Computed values

[r²SCAN+rVV10] Br6In2Pa (P2_1/c, monoclinic): per-axis rms displacement of In atoms from equilibrium at 298 K = 0.244 Å, per-axis rms displacement of Pa atoms from equilibrium at 298 K = 0.170 Å, per-axis rms displacement of Br atoms from equilibrium at 298 K = 0.208 Å
[r²SCAN] H4KLiNa2 (Cmcm, orthorhombic): ΔE(VB1–VB2) = 0.00 eV
[r²SCAN with hybrid band edges] a-P0.8Be0.2O2.2 on an InAlAs2 substrate (remark: a learned potential made the glass; this method failed its lab check): electron injection barrier = 3.425 eV, hole injection barrier = 4.693 eV
[MACE-MPA-0 (machine-learned potential)] hexagonal B2Hf: heat of formation = -1.0 eV per atom [measured: formation enthalpy = -80 kcal/mol (298 K)]
[r²SCAN+U] NbO6TaV2 (R3, rhombohedral): compression modulus = 180 GPa
[HSE06] HgMgS (Hg content 49.1%) (F-43m, cubic), random alloy: calculated band gap = 2.0 eV
[r²SCAN+rVV10] Au2CuF14Fe2 (P-1, triclinic): heat of formation = -1.9 eV per atom
[r²SCAN] La3O7Sb (Cmcm, orthorhombic): largest ω_LO among the polar modes = 691 1/cm
[HSE06] Li3NaS4Ti (P-43m, cubic): calculated minimum vertical gap between the valence and conduction bands = 4.00 eV, calculated fundamental gap including spin–orbit effects = 3.74 eV
[r²SCAN with HSE06 band edges] Al2SiO5 (Pnnm), interstitial Si: zero-phonon line energy E_ZPL for capture of a hole by the defect with charge +1 = 4.66 eV, Franck-Condon shift d_FC for capture of a hole by a center of charge +1 = 1.79 eV, mean phonon energy ħω for hole capture at q = +1 = 55 meV, lower bound on the electron–phonon coupling strength (Huang–Rhys S) for hole capture at defect charge +1 = 32.6, classical hole capture barrier from the configuration coordinate diagram (initial charge +1) = 1.15 eV, luminescence band maximum for radiative capture of a hole by the defect with charge +1 = 2.87 eV
[r²SCAN+rVV10] Pb4SSeTe2 (P2/m, monoclinic): closest Pb–S contact distance = 3.02 Å, closest Pb–Se contact distance = 3.07 Å, closest Pb–Te contact distance = 3.20 Å
[r²SCAN+rVV10] orthorhombic NiGe (001)/monoclinic Te2O5 (001): shortest nearest-neighbor distance across the interface = 1.85 Å, interface dipole = -1.02 eV
[r²SCAN+U shifted to the HSE06 gap] MnO12V4 (P1, triclinic): static refractive index n(0) = 2.53, high-frequency dielectric constant = 6.41, real part of the complex refractive index at 589 nm = 2.70, optical anisotropy Δn in the long-wavelength limit = 0.236, 589 nm birefringence = 0.289, Abbe number = 11
[r²SCAN+rVV10] Na2S2Sn (Pbcn, orthorhombic): cell volume per atom = 26 Å³/atom
[r²SCAN] FeNiScZr (P4mm, tetragonal): heat of formation = -0.2 eV per atom
[PBEsol+DMFT] Ni2PdPtSi2 (P4mm, tetragonal): largest persistent d-electron local moment in the paramagnet = 0.000 Bohr magnetons, max. instantaneous d moment = 0.952 Bohr magnetons, m*/m_band = 1.085
[SCAN] AsK2Li4Sb (Pmm2, orthorhombic), +2.25% (001) biaxial strain: onset energy of strong light absorption (abs. coeff. 10/μm) = 2.453 eV, R at 589 nm = 25.42 %, real part of the complex refractive index at 589 nm = 3.024, optical extinction coefficient at a wavelength of 589 nm = 0.165, real part of the complex refractive index at 193 nm = 0.872, optical extinction coefficient at a wavelength of 193 nm = 1.474
[r²SCAN+rVV10] Br3Cs (Pnma, orthorhombic): ΔE(VB1–VB2) = 0.00 eV
[r²SCAN] O7V4(214) surface (P-1, triclinic), terminated by half a plane of O, with half a plane of O and V4O3 beneath: WF = 4.9 eV
[r²SCAN + spin-orbit coupling] AgHfF5 (Immm), electrons: peak thermoelectric power factor per relaxation time at 300 K = 3.3 ×10¹⁰ W/(m K² s), peak thermoelectric power factor per relaxation time at 600 K = 9.2 ×10¹⁰ W/(m K² s), peak thermoelectric power factor per relaxation time at 900 K = 16 ×10¹⁰ W/(m K² s)
[r²SCAN+rVV10] Sr3BiP (Pm-3m): ΔE(VB1–VB2) = 0.00 eV
[rVV10+SOC] HfSeTe (P3m1): electronic density of states near the Fermi level (within about 0.2 eV) = 0.222 states/eV per atom
[HSE06] C16H12N8Zn (C2/c, monoclinic): calculated minimum vertical gap between the valence and conduction bands = 4.85 eV, calculated fundamental gap including spin–orbit effects = 4.85 eV
[r²SCAN+rVV10] C12H11BrN2O (P-1, triclinic): 2p orbital population per C atom (occupied states) = 2.7, mean energy of the filled carbon 2p states measured from the valence band edge = -4.90 eV, 1s orbital population per H atom (occupied states) = 0.7, mean energy of the filled hydrogen 1s states measured from the valence band edge = -5.36 eV, 2p orbital population per O atom (occupied states) = 4.7, mean energy of the filled oxygen 2p states measured from the valence band edge = -2.75 eV